MACE-MPA-0+D3(BJ) (machine-learned potential) gives ordered Al0.25In1.75O3 in P1 a unit cell volume of 239.4 Å³ and a number of atoms in the cell of 20.
r²SCAN+rVV10 gives AgSbSe in P-1 a unit cell volume of 318.7 Å³ and a number of formula units Z of 4.
r²SCAN predicts that K2SiP2 in Ibam has a unit cell volume of 543.2 Å³ and a number of formula units Z of 4.
r²SCAN+D3(BJ) gives Hf3S2Se2Te2 in C2 a unit cell volume of 485.1 Å³ and a number of formula units Z of 2.
LDA gives Li2PdIn in F-43m a unit cell volume of 241.8 Å³ and a number of formula units Z of 4.
r²SCAN gives Al3C in P-3 a unit cell volume of 990.7 Å³ and a number of atoms in the cell of 72.
PBEsol gives Cs3VTe4 in I-43m a unit cell volume (Z = 2) of 716.9 Å³ and a volume per atom of 44.81 Å³.
TPSS predicts that calcium iodide in Pnnm has a unit cell volume of 256.7 Å³ and a number of formula units Z of 2.
PET-OMat-S (machine-learned potential) predicts that Y2Pt in Pnma has a unit cell volume (Z = 4) of 303.4 Å³.
PET-OMat-S (machine-learned potential) predicts that Ru3Co2NiAl2 in P4/mmm has a unit cell volume of 100.7 Å³ and a number of atoms in the cell of 8.
MACE-MPA-0 (machine-learned potential) predicts that AlPt2La2 in Immm has a unit cell volume (10 atoms) of 233.6 Å³.
SevenNet-l3i5 (machine-learned potential) predicts that Ni3CoPd2Ir2Si4 in Fmm2 has a unit cell volume (Z = 4) of 608.1 Å³.